Simulation summary

compound  space group  case  method  remark  result
BaFe2OS2  Pmmn  T/K = 300  r2SCAN  -  size of cubic forces relative to harmonic forces in per cent for classical thermal motion 24; percentage contribution of four-phonon processes to the scattering of heat-carrying phonons 7; percentage contribution of tunneling to thermal conductivity 3
Ba3As4  Fdd2  -  r2SCAN+rVV10  -  E_form -1.21 eV atom⁻¹
Ba4Nd4Zn3PtO15  P63mc  -  r2SCAN  -  number of electrons in occupied 5d states per Pt atom 7.6; mean energy of the filled platinum 5d states measured from the valence band edge -3.55 eV; number of electrons in occupied 2p states per O atom 5.1; mean energy of the filled oxygen 2p states measured from the valence band edge -2.21 eV
In4GeS4  Pa-3  neutral Ge vacancy, Ge-rich  r2SCAN  -  total magnetic moment change ΔM 0.0 μB
SrCuZnGa  R3m  -  r2SCAN  -  electric field gradient Vzz at Ga 3.15 ×10²¹ V/m²; EFG asymmetry parameter η at the Ga site 0.00; magnitude of CQ(Ga) 13.0 MHz; highest Ga NQR frequency 6.52 MHz
Ra2YWO6  R-3m  -  r2SCAN+U  -  hull distance 0.0 meV atom⁻¹; density ρ 8.87 g/cm3
ThP (thorium monophosphide)  Fm-3m  -  PBEsol + spin-orbit coupling  -  Drude plasma energy 5.6 eV; square root of the mean-square Fermi velocity 0.65 ×10⁶ m/s; logarithmic average phonon frequency ω_log 16 meV; Allen–Dynes root-mean-square phonon frequency ω2 22 meV; λ⟨(ħω)²⟩ 150 meV²; λ-weighted median phonon energy 13 meV
MgZr2Mo  P4/mmm  +1.5% uniaxial strain along [001]  PET-MAD-S 1.6 (machine-learned potential)  -  mean atomic volume 21.2 Å³ per atom
KScSe2  R-3m  -  r2SCAN+rVV10  -  average K Bader charge 0.79 e; average Sc Bader charge 1.83 e; average Se Bader charge -1.31 e
Ca2InBi3  C2/c  -  r2SCAN+rVV10  -  mean atomic volume 30.0 Å³ per atom
InGaAl2N4  Cm  -  PBEsol  -  lowest zone-centre optic mode frequency (negative when imaginary) 114.0 1/cm; mean electronic dielectric constant ε∞ 5.733; n∞ (orientational average) 2.394
(11-20) Ni3GaSb surface  P-6m2  -  RPBE  -  ΔE_H (RPBE) -0.44 eV
Y5Ru2Pt  I4/mcm  -  r2SCAN  -  net spin moment μS from a spin-orbit calculation 0.34 μB per formula unit
SrScSb  P4/nmm  -  r2SCAN+rVV10  -  electric field gradient Vzz at Sr -0.62 ×10²¹ V/m²; EFG asymmetry parameter η at the Sr site 0.00; magnitude of CQ(Sr) 4.61 MHz; highest Sr NQR frequency 0.768 MHz; electric field gradient Vzz at Sc 1.29 ×10²¹ V/m²; EFG asymmetry parameter η at the Sc site 0.00
N (elemental nitrogen)  C2/c  -  HSE06+D3  -  mean atomic volume 21.1 Å³ per atom
MgGa2SnN4  Pmm2  -  r2SCAN+SOC  -  mean atomic volume 12.1 Å³ per atom
Cs2Tl2SnBr6  C2/m  119Sn Mössbauer spectrum  r2SCAN+rVV10  -  δIS (Sn, rel. to CaSnO3 or SnO2) 4.20 mm/s; tin quadrupole splitting Δ 0.05 mm/s; electric field gradient Vzz at Sn -0.64 ×10²¹ V/m²; EFG asymmetry parameter η at the Sn site 0.02
La2Zn4Al3Si  P-4m2  -  r2SCAN  -  maximum ρλ over the transport axes 40.0 ×10⁻¹⁶ Ω m²
Hf3Co4Ge2Si2  Immm  -  PBEsol+DMFT at 600 K with a fixed double counting, paramagnetic  -  PM-state E_gap (DMFT) 0.0 eV; DMFT mass renormalization 1.33; Sommerfeld coefficient γ per formula unit from DMFT 29.0 mJ/(mol K²); largest unscreened (instantaneous) local moment along one axis within DMFT 1.40 μB; largest long-lived local moment along one axis in paramagnetic DMFT 0.19 μB
amorphous Ge34Sb20Te30S16  -  -  r2SCAN+rVV10  a learned potential made the glass  density ρ 5.172 g/cm3; E 28.964 GPa; CN_avg 2.940; mean bond length 2.643 Å; formation energy -0.004 eV atom⁻¹
La3Ni2Si7  Cmmm  -  r2SCAN  -  mean La Bader volume 20.2 Å3; mean Ni Bader volume 14.6 Å3; mean Si Bader volume 19.1 Å3
Bi4O7  P-1  T/K = 300  r2SCAN  -  size of cubic forces relative to harmonic forces in per cent for classical thermal motion 16; percentage contribution of four-phonon processes to the scattering of heat-carrying phonons 27; percentage contribution of tunneling to thermal conductivity 46
In2S3 (diindium trisulfide)  Cmc21  -  r2SCAN+rVV10  -  mean vibrational wavenumber of the In sublattice 119 1/cm; mean vibrational wavenumber of the S sublattice 243 1/cm
Mn3Si (trimanganese silicide)  Fm-3m  -  r2SCAN  -  ε′(633 nm) 13; absorptive part ε2 of the complex permittivity for 633 nm light 13